First-principles data

r2SCAN predicts that MgHgZnTe3 (space group Cm) has a m_h* (harmonic average over directions) of 0.239 m0.
rev-vdW-DF2 predicts that MgZnSc4O8 (space group F-43m) (-2.4% uniaxial deformation along [001]) has a m_h* (harmonic average over directions) of 1.262 m0.
PBE predicts that NaNbN2 (space group R-3m) (remark: doubtful) has a m_h* (harmonic average over directions) of 0.321 m0.
PBEsol predicts that ZrSiC2 (space group P3m1) has a m_h* (harmonic average over directions) of 0.350 m0, a G_VRH of 51.97 GPa, a VRH Young's modulus of 141.1 GPa, a c11 of 270.4 GPa and a c12 of 95.68 GPa.
PBEsol gives SiO2 (silicon dioxide) (space group P6_222) (+2% uniaxial deformation along [0001]) (remark: doubtful) a m_h* (harmonic average over directions) of 2.345 m0.
LDA predicts that InAlN2 (space group R-3m) (strained +3.38% in shear between [1-100] and [0001]) (remark: doubtful) has a m_h* (harmonic average over directions) of 0.660 m0.
PBE predicts that Al3As2P (space group Cmc2_1) has a m_h* (harmonic average over directions) of 0.333 m0, a G_VRH of 40.80 GPa, a VRH Young's modulus of 103.0 GPa, a highest zone-center phonon frequency of the computed cell of 410.3 cm-1 and a formation energy referenced to the P63mc phases of AlP and AlAs of 2.555 meV/atom.
PBE gives rock-salt calcium telluride (space group Fm-3m) (at 0.5 GPa) a m_h* (harmonic average over directions) of 0.311 m0.